Simulation summary

Compound	Symmetry	Theory	Remark	Magnetic moment [μB/formula unit]
Fe4Ga4Y3	#217	HSE06	another spin order may be lower	10.21
BaIN2V	#20	r2SCAN+rVV10	-	0.00
CdCu4O5	#8	GGA-PBE	-	0.01
AgAl5Co4	#123	HSE03	other calculations of this phase find no net moment	3.20
AlCu3K2Te4	#21	r²SCAN	-	0.00
CaInPd	#189	r²SCAN	-	0.00
S4VZr	#164	PBE+D3(BJ)	another spin order may be lower	1.02
Mg2N3V	#36	r²SCAN	-	0.00
La2O5Zn2	#62	r2SCAN+rVV10	-	0.00
GeB4O7	Pmn21	r²SCAN	-	0.00
Zn2Nb2Te5	P63/mmc	r2SCAN+rVV10	-	0.00
NbS3SeW	#6	optB86b-vdW	-	0.00
Fe3Pt2Re3	#38	GGA-PBEsol	another spin order may be lower	3.36
ErCuPb	P63mc	r²SCAN	other calculations of this phase find no net moment	2.88
Cu3NiO5	P1	r2SCAN+U	-	0.64
CoLaOP	#129	r²SCAN	-	0.58
PdSeSn	#29	r2SCAN+rVV10	-	0.00
GeRu4Si	#187	GGA-PBE	-	0.40
Li2SbF5	Cm	r²SCAN	-	0.00
Au2Gd2Sn	#127	LDA+U	other calculations of this phase find no net moment	14.43
Mg3N7Zr4	#65	GGA-PBEsol	-	0.00
BiFeO6PbTi	#44	GGA-PBEsol	other calculations of this phase find no net moment	5.0
AgPPt5	#123	r²SCAN	-	0.00
NbO4Tl	#15	r2SCAN+rVV10	-	0.00